| crystal | space group | method | conventional cell volume (8 atoms) [Å³] |
|---|---|---|---|
| Ta4SnC2As | P-6m2 | HSE12s | 118.4 |